First-principles data

rhombohedral AlF3, Ta in an interstitial position (Ta_i)
functional: HSE06 hybrid DFT
0–0 transition energy for electron capture starting from charge state +3: 5.80 eV
mean phonon energy ħω for electron capture at q = +3: 41 meV

K2HfSi3O9·H2O (P212121, orthorhombic)
functional: r2SCAN meta-GGA
B0: 49 GPa

Y3Au3Sb4 (I-43d, cubic), H in an interstitial position (H_i)
functional: r2SCAN with HSE06 band edges
(+/0) defect level above the top of the valence band: 0.96 eV
(+/0) defect level below the bottom of the conduction band: 0.01 eV

6H-Ba3CoSb2O9 (10-10) surface, terminated by a half-occupied layer of Ba2Co2, with O beneath, from the bulk band edges
functional: r2SCAN+U
E_vac − E_VBM: 4.42 eV

C12H8CdN2O3S2 (P-1, triclinic)
functional: r2SCAN+rVV10
calculated minimum direct energy gap: 2.65 eV

InP(110) (F-43m)/Cu2O(110) (Pn-3m) heterojunction
functional: r2SCAN+rVV10 with HSE06 band edges
VBO (film − the substrate): -0.0357 eV
CBO (film − the substrate): -0.606 eV

antiperovskite Nd3TlC
functional: r2SCAN meta-GGA
shear modulus: 50 GPa
E-modulus: 120 GPa

LiInPaSe3 (P21/m, monoclinic)
functional: r2SCAN+rVV10
5s-projected electron count per In site in the occupied bands: 1.9
DOS-weighted average of E − E_VBM over occupied In 5s states: -3.63 eV
5p-projected electron count per In site in the occupied bands: 0.9
6d-projected electron count per Pa site in the occupied bands: 2.4
5f-projected electron count per Pa site in the occupied bands: 1.8
DOS-weighted average of E − E_VBM over occupied Pa 5f states: -0.98 eV

KPdPS4 (P42/mnm, tetragonal)
functional: r2SCAN with spin–orbit coupling
r²SCAN bandgap including SOC: 1.65 eV

V3NiAu (I4mm, tetragonal)
functional: r2SCAN meta-GGA
largest local spin moment inside an integration sphere: 1.21 μB

Ga2ThBr6 (Pnnm, orthorhombic)
functional: HSE06 hybrid DFT
calculated minimum direct energy gap: 3.67 eV
calculated E_gap with SO coupling: 3.52 eV
calculated Eg^dir (with SOC): 3.57 eV

YScCu2Ge2 (P-3m1)
functional: r2SCAN meta-GGA
4s-projected electron count per Ge site in the occupied bands: 1.4
centroid of the occupied Ge 4s PDOS (EF = 0): -9.22 eV
4p-projected electron count per Ge site in the occupied bands: 3.5
centroid of the occupied Ge 4p PDOS (EF = 0): -2.99 eV